Simulation summary

| compound | symmetry | method | result |
|---|---|---|---|
| famatinite Cu3SbS4 | - | r2SCAN+SOC | unit cell volume (Z = 2) 309.7 Å³; volume per atom 19.35 Å³ |
| Al4CdSb4S | R3m | DFT-HSE06 | unit cell volume (hexagonal axes) 858.7 Å³; number of formula units Z 3; volume per atom 28.62 Å³ |